[r2SCAN] Hf2B3 [Cmcm]: C11 = 435 GPa, C12 = 127 GPa, C13 = 109 GPa, C22 = 463 GPa, C23 = 75.3 GPa, C33 = 562 GPa
[r2SCAN] BaRuTaO6 [P312]: C11 = 203 GPa, C12 = 105 GPa, C13 = 59.1 GPa, C33 = 106 GPa, C44 = 33.1 GPa, C15 = 16.1 GPa
[r²SCAN+rVV10 and r²SCAN] Cd3Zn2TeSe4 [Imm2]: C44 = 27.1 GPa, C55 = 25.8 GPa, C66 = 11.5 GPa
[r2SCAN] RbBF4 [Pnma]: C44 = 2.8 GPa, C55 = 10.0 GPa, C66 = 10.3 GPa
[r2SCAN] AcSb5O12 [R-3m]: C11 = 226 GPa, C12 = 63.3 GPa, C13 = 41.0 GPa, C33 = 118 GPa, C44 = 46.0 GPa, C14 = 5.8 GPa
[r2SCAN] La3Pt8In [R3m]: C11 = 212 GPa, C12 = 116 GPa, C13 = 96.2 GPa, C33 = 246 GPa, C44 = 40.7 GPa, C14 = 0.0 GPa
[r2SCAN] YRu2B2 [Fddd]: C11 = 267 GPa, C12 = 155 GPa, C13 = 177 GPa, C22 = 333 GPa, C23 = 104 GPa, C33 = 259 GPa
[r2SCAN] RbVO2(SeO4)·3H2O [P2_1]: C44 = 12.8 GPa, C55 = 16.1 GPa, C66 = 15.7 GPa, C15 = -5.7 GPa, C25 = -2.1 GPa, C35 = 3.6 GPa
[r2SCAN] Ce2Co3Ge5 [Ibam]: C44 = 84.1 GPa, C55 = 63.9 GPa, C66 = 85.0 GPa
[r2SCAN] Ba5AlIr2O11 [Pnma]: C11 = 128 GPa, C12 = 60.6 GPa, C13 = 56.6 GPa, C22 = 164 GPa, C23 = 61.3 GPa, C33 = 166 GPa
[r2SCAN] RhIr2Pt2 [C2/m]: C46 = -2.5 GPa
[r2SCAN] PbPt2O4 [P-1]: C44 = 58.4 GPa, C55 = 53.9 GPa, C66 = 58.6 GPa, C14 = 15.7 GPa, C15 = -9.0 GPa, C16 = 13.6 GPa